compound, symmetry, case, theory, remark, result
YTi₆Ge₄, "R-3m, #166", -, r2SCAN meta-GGA, -, Y-site Vzz -6.15 ×10²¹ V/m²; (Vxx − Vyy)/Vzz at the Y site 0.00; Ti-site Vzz -3.53 ×10²¹ V/m²; (Vxx − Vyy)/Vzz at the Ti site 0.32; abs(CQ) for Ti 21.1 MHz; highest pure quadrupole resonance frequency of titanium 4.47 MHz
Sr₃CaPt₂, "C2/m, #12", -, r2SCAN meta-GGA, -, dNN(Ca–Pt) 2.90 angstrom; dNN(Sr–Pt) 3.06 angstrom
film of LaLuO₃(100) [Pnma] on Fe(110) [Im-3m], -, -, r2SCAN+rVV10, an idealized interface; this method failed its lab check, relaxed-ion A/C of the interface -1.4 m²/F; interface contribution to EOT (relaxed ions) -0.5 angstrom
Na4Cu(P3O9)2·4H2O, P-1, -, r2SCAN+U, -, Cu local moment 0.79 μ_B
NbMo2CrN4, P3m1, "V substituting for Nb, 1 in 4", GGA-PBEsol, -, electronic density of states near the Fermi level (within about 0.4 eV) 0.513 states/eV per atom
Sr2MgCl6, C2/m, -, r2SCAN meta-GGA, -, ΔHf -2.5 eV atom⁻¹
CrB-type YGe, Cmcm, -2.4% uniaxial strain along [100], optB88-vdW, -, electronic density of states near the Fermi level (within about 0.2 eV) 0.562 states/eV per atom; average Fermi velocity 4.244 10⁵ m/s; uniaxial stress σ (positive in tension) -2.388 GPa
RuPt2CuAl2, P-4m2, -, optB86b-vdW, -, ΔHf -0.2 eV atom⁻¹
Mg₁₂PtIn₃, "P4/mmm, #123", -, r2SCAN meta-GGA, -, L* value 92; colour parameter a* 2; CIELAB yellow-blue coordinate b* 2; chroma in the CIE L*a*b* colour space 3
Cu₂AlGaS₄, "I-4, #82", "SL with (m, n) = (1, 1)", r2SCAN meta-GGA, -, V/N 18 Å^3/atom
Ba2ScCl7, P21/c, -, HSE06 hybrid DFT, -, calculated Eg 5.1 eV
Cs8CmO6, P-1, -, r2SCAN+rVV10 shifted to the HSE06 gap, -, "n (λ = 589 nm, E at 21° to b) 2.04; refractive index at 589 nm in a direction 44° from the a axis 2.05; n at 589 nm along the indicatrix axis 47° from the crystallographic c axis 2.17"